Computed values

MgBe2N2 (P-3m1) by r2SCAN meta-GGA -> net moment 0.00 μB/formula unit